Simulation summary

r2SCAN+rVV10 run on Rb2MnBr4 (I4/mmm, No. 139) finished: total magnetic moment = 0.00 μB per formula unit